- VPbO2 in R-3m: PBEsol+DMFT calculated energy gap 0.0 eV
- hexagonal MoSi2, In incorporated on the Si sublattice (In_Si), at the defect's most favorable μ limit: r2SCAN with HSE06 band edges formation energy ΔE_f with the Fermi level at the center of the bandgap 1.26 eV
- Ta2VRe3 in P63/mmc: r2SCAN calculated density 16.88 g/cm3, signed distance to the hull of all other phases (positive above) 247 meV atom⁻¹, cohesive energy E_c 7.44 eV/atom, DOS at E_F 0.91 per eV per atom
- CuAsO4 in C2/m, interstitial H, in equilibrium with the phases into which the crystal would decompose: r2SCAN+rVV10 with HSE06 band edges formation energy ΔE_f with the Fermi level at the center of the bandgap -0.29 eV
- Sc2Zr2O7 in C2/m: HSE06 calculated energy gap 6.0 eV
- Nb5Pd2 in I4/mmm: r2SCAN calculated energy gap 0.0 eV
- celestine (SrSO4), Cu interstitial defect (Cu_i), at the defect's most favorable μ limit: r2SCAN with HSE06 band edges ΔE_f(q = +2) with the Fermi energy at the VBM -2.70 eV, ΔE_f(q = +1) with the Fermi energy at the VBM -1.00 eV, ΔE_f(q = 0) with the Fermi energy at the VBM 5.16 eV, ΔE_f(q = -1) with the Fermi energy at the VBM 9.40 eV
- CoNi3Se4 in P-43m: r2SCAN+rVV10 magnetization M 0.2 Bohr magnetons per atom
- CaCu2GeS4 in I-42m: r2SCAN m_e* 0.64 m_e
- HfPdGa2 in Cmcm: r2SCAN reflectance at 450 nm 50 %, reflectance at 550 nm 51 %, reflectance at 633 nm 54 %, reflectance at 650 nm 54 %
- NiMnTeO6 in P42nm: r2SCAN+U and HSE06 (remark: signs depend on the cell's orientation) d15 0.5 pC/N, d31 -0.4 pC/N, d33 0.6 pC/N
- ScMgNiGa in F-43m: r2SCAN imaginary part of the dielectric constant due to interband transitions at 0.5 eV 60, imaginary part of the dielectric constant due to interband transitions at 0.75 eV 52, imaginary part of the dielectric constant due to interband transitions at 1 eV 30, imaginary part of the dielectric constant due to interband transitions at 1.25 eV 15, imaginary part of the dielectric constant due to interband transitions at 1.5 eV 10, imaginary part of the dielectric constant due to interband transitions at 2 eV 8.1